Calculated properties

With r2SCAN+U, we obtain for PbFeO4 in P2/c a magnetization M of 0.0 μ_B/atom. Calculations on pseudobrookite cobalt dititanate with r2SCAN+U yield a G of 70.3 GPa, a Young's modulus of 188 GPa, a Poisson's ratio ν of 0.33, a density of 4.24 g/cc, a bulk modulus −V(∂P/∂V) of 186 GPa and a universal elastic anisotropy (AU) of 0.19. Calculations on ZnInAlS4 in I-4 with r2SCAN yield a 16 component of the elastic stiffness tensor in Voigt notation of -2.1 GPa. With r2SCAN with HSE06 band edges, we obtain for aluminum on the magnesium site in MgCdSi2As4 in I-4 a charge-state transition level (+1/0) referenced to the VBM of 1.86 eV and a charge-state transition level (+1/0) under the CBM of 0.03 eV. With an estimate of Ce³⁺'s light (r2SCAN+U ΔSCF and a learned potential's force constants, scaled to measurement), we obtain for SrMgP2O7 in P21/c a predicted energy of the 5d–4f luminescence of Ce³⁺ of 3.89 eV. With r2SCAN, we obtain for PdGaTeO6 in C2/c a hole effective density of states (Nv) at 300 K of 7.9e+19 cm⁻³, a ΔE to next VB (same spin) of 0.29 eV and an absolute energy difference between the majority- and minority-spin VBMs of 0.38 eV. With r2SCAN+rVV10, we obtain for AgMg2AlTe4 in I-42m (T = 300 K) a phononic part of the thermal conductivity for heat flow along the crystallographic a axis of 2.8 W/m-K, a phonon thermal conductivity along b of 2.8 W/m-K and a κL,c of 2.7 W/m-K. With r2SCAN, we obtain for Nd3Si2O8Cl in Pnma a mean phonon frequency ⟨ω⟩ for Nd atoms of 146 1/cm, a mean phonon frequency ⟨ω⟩ for Si atoms of 588 1/cm, a mean phonon frequency ⟨ω⟩ for O atoms of 468 1/cm and a mean phonon frequency ⟨ω⟩ for Cl atoms of 173 1/cm.